First-principles data

| formula | symmetry | method | spin polarisation of the current [%] |
|---|---|---|---|
| Ag5UCl12 | P-1 | r²SCAN+rVV10 | -81 |